DFT results

At the MACE-MPA-0 (machine-learned potential) level, Mg2Co4As3P (space group #38) shows a unit-cell volume (20 atoms) of 293.1 Å³ and a volume per atom of 14.65 Å³.